First-principles data

| formula | space group | method | result |
|---|---|---|---|
| Ti3Ir3Al2 | R-3m, rhombohedral | DFT-r2SCAN | volume of the unit cell (hexagonal axes, 24 atoms) 355.9 Å³; volume per atom 14.83 Å³ |
| Hf3Zr3PdSb2 | P-62m | PET-OMat-S (machine-learned potential) | volume of the unit cell (Z = 1) 195.0 Å³ |
| w-BN | P63mc | PET-MAD-S 1.6 (machine-learned potential) | volume of the unit cell 23.56 Å³; number of formula units Z 2; volume per atom 5.891 Å³ |
| Zr5Ru | P4/mmm | r2SCAN+D3(BJ) | volume of the unit cell 125.1 Å³; number of formula units Z 1 |
| ordered Hf0.5Ti0.5Ge | P2/m, monoclinic | DFT-HSE06 | volume of the unit cell 69.44 Å³; number of atoms in the cell 4 |
| tetragonal ZrO2 | - | DFT-r2SCAN | volume of the unit cell 67.81 Å³; number of atoms in the cell 6 |
| Cu2ReCl6 | P-3, trigonal | DFT-r2SCAN | volume of the unit cell 206.4 Å³; number of formula units Z 1 |
| RaSn3O4 | P-62c, hexagonal | DFT-r2SCAN | volume of the unit cell (Z = 2) 325.8 Å³ |
| K2MnTe2 | Ibam, orthorhombic | DFT-r2SCAN | volume of the unit cell (Z = 4) 728.8 Å³ |
| NaCuCl2 | P4/mmm, tetragonal | r2SCAN+D3(BJ) | volume of the unit cell (Z = 1) 73.21 Å³ |
| HfPd2 | I4/mmm, tetragonal | DFT-PBE | volume of the unit cell (6 atoms) 103.4 Å³ |
| Ba2Hf2P3Br3 | P-6m2 | PET-OMat-S (machine-learned potential) | volume of the unit cell (10 atoms) 283.6 Å³ |